Calculated properties

Q: What does r2SCAN+rVV10 give for BaSm2Se4 (Pnma)?
A: The cell volume V is 833.3 Å³ and the number of formula units Z is 4.

Task: estimate the r2SCAN meta-GGA result for HfNbC (Imma).
Answer: unit cell volume (Z = 8) 364.3 Å³ and volume per atom 15.18 Å³

Task: estimate the r2SCAN-L result for the La-Ag-Zn compound LaAg$_{2}$Zn$_{2}$ (Fmmm, orthorhombic).
Answer: unit cell volume 420.2 Å³, number of formula units Z 4 and volume per atom 21.01 Å³

Q: What does r2SCAN meta-GGA give for beta-potassium bismuth sulfide?
A: The unit cell volume (hexagonal axes) is 327.5 Å³, the number of formula units Z is 3 and the volume per atom is 27.29 Å³.

Task: estimate the DFT (PBE) result for ZrW3Si8 (Amm2).
Answer: unit cell volume 356.5 Å³ and number of formula units Z 2

Q: What does PBE+U give for the barium manganese niobium oxide BaMn$_{2}$Nb$_{2}$O$_{9}$ (Cmc2$_{1}$, orthorhombic)?
A: The unit cell volume is 775.6 Å³ and the number of formula units Z is 4.

Task: estimate the vdW-DF-cx result for ScInSe2 (R-3m).
Answer: unit-cell volume (hexagonal axes) 295.0 Å³ and number of formula units Z 3

Task: estimate the EAM (force field) result for the Fe-Co compound FeCo$_{2}$ (C2/m, monoclinic).
Answer: cell volume (12 atoms) 134.9 Å³

Task: estimate the r2SCAN0 result for the strontium lithium phosphide SrLiP (P6$_{3}$/mmc, hexagonal).
Answer: conventional cell volume (Z = 2) 132.4 Å³

Task: estimate the SevenNet-l3i5+D3(BJ) (machine-learned potential) result for Li$_{2}$Bi$_{2}$O$_{2}$SSe (P4mm, tetragonal).
Answer: unit cell volume 134.3 Å³, number of atoms in the cell 8 and volume per atom 16.78 Å³

Q: What does DFT-LDA give for the hafnium antimonide Hf$_{5}$Sb$_{4}$ (I4/m, tetragonal)?
A: The cell volume is 422.0 Å³, the number of atoms in the cell is 18 and the volume per atom is 23.45 Å³.

Q: What does DFT (PBEsol) give for the potassium rubidium tungsten chloride KRbWCl$_{6}$ (F$\bar{4}$3m, cubic)?
A: The volume of the unit cell is 930.7 Å³ and the number of formula units Z is 4.